Computed values

Q: What does r2SCAN+U give for tetragonal Sr2MnTiO6 [No. 123]?
A: The distance to the convex hull is 10 meV/atom and the density is 5.43 g/cc.